Computed values

| crystal | symmetry | functional | result |
|---|---|---|---|
| monoclinic Mg₂SnZnSe₄ | C2/m, #12 | WC | cell volume (16 atoms) 350.4 Å³ |
| C6H12N2PdS4 | P-1 | rVV10 | volume of the conventional unit cell 276.7 Å³; number of formula units Z 1 |
| NiAl2 | C2/m | r2SCAN | volume of the unit cell (Z = 4) 159.0 Å³; volume per atom 13.25 Å³ |
| tetragonal BaCu₂O₂ | I4₁/amd, #141 | r2SCAN | volume of the unit cell 329.6 Å³; number of atoms in the cell 20; volume per atom 16.48 Å³ |
| orthorhombic CaMgTe₂ | Cmcm, #63 | HSE06 | volume of the unit cell (Z = 4) 513.2 Å³ |
| monoclinic YSc₄InN₆ | P2/m, #10 | PBEsol | volume of the conventional unit cell 143.3 Å³; number of atoms in the cell 12 |
| rhombohedral MgAgBi | R3m, #160 | r2SCAN+rVV10 | unit-cell volume (hexagonal axes) 437.8 Å³; number of atoms in the cell 18 |
| LaLuY2O6 | Cm | PET-OMat-S (machine-learned potential) | unit cell volume 286.2 Å³; number of atoms in the cell 20 |